Computed values

CSi4 (#119)
functional: PET-MAD-S 1.6 (machine-learned potential)
unit cell volume (20 atoms): 312.8 Å³

ThAc2GeSe3 (#9)
functional: r2SCAN+rVV10
unit cell volume: 787.6 Å³
number of formula units Z: 4